Computed values

* NaCl-type MgSe: r²SCAN gravimetric heat capacity (T = 300 K) 0.469 J/g·K